First-principles data

r2SCAN meta-GGA predicts that rhombohedral Ag6AlF12 [R-3] (remark: may be too low, without LO-TO splitting) has a largest phonon frequency in the Brillouin zone of 571 cm^-1.

r²SCAN+U predicts that rhombohedral AsFeNi2O6 [R3] has a largest phonon frequency in the Brillouin zone of 715 cm^-1, a highest longitudinal-optic mode frequency at the Brillouin zone centre of 715 cm^-1, an average phonon frequency of 389 cm^-1, a Debye temperature θ_D from the average phonon frequency of 746 K, a largest gap in the phonon spectrum of 24 cm^-1 and a phonon zero-point energy E_ZP of 72.4 meV atom⁻¹.

r2SCAN meta-GGA predicts that Na4Hf2Ge3O12 [R-3c] has a largest phonon frequency in the Brillouin zone of 959 cm^-1, a highest longitudinal-optic mode frequency at the Brillouin zone centre of 959 cm^-1, an average phonon frequency of 338 cm^-1, a Debye temperature θ_D from the average phonon frequency of 649 K, a largest gap in the phonon spectrum of 231 cm^-1 and a phonon zero-point energy E_ZP of 62.9 meV atom⁻¹.

r2SCAN meta-GGA predicts that KIO3 [R3c] has a largest phonon frequency in the Brillouin zone of 812 cm^-1, a highest longitudinal-optic mode frequency at the Brillouin zone centre of 812 cm^-1, an average phonon frequency of 282 cm^-1, a Debye temperature θ_D from the average phonon frequency of 542 K, a largest gap in the phonon spectrum of 345 cm^-1 and a phonon zero-point energy E_ZP of 52.5 meV atom⁻¹.